When half-Heusler LiCdP in F-43m is calculated with r2SCAN, harmonic, the first phonon bandgap edge ratio f<sub>upper</sub>/f<sub>lower</sub> from r2SCAN (1 when no gap exists) is 1.75, the ZPVE (r²SCAN) is 39.2 meV/atom and the lattice vibrational entropy (r2SCAN, T = 298 K) is 88.5 J/(mol K).